Simulation summary

C14 YOs₂ (No. 194)
functional: DFT-r2SCAN
solar absorptance of a flat surface: 37 %
−ε_1/ε_2 at 250 nm: 0.36
R(250 nm): 53 %
ΔR between polarizations at 250 nm: 1 points